Computed values

Compound & Space group & Functional & Result \\
\hline
NaTh$_{2}$Ga$_{2}$Ge$_{2}$N$_{2}$ & R$\bar{3}$m, rhombohedral & r²SCAN+rVV10 & cell volume (hexagonal axes) 1084 Å³; number of formula units Z 6 \\
BaCrS2 & P4/nmm & MACE-MPA-0 (machine-learned potential) & cell volume 197.3 Å³; number of formula units Z 2 \\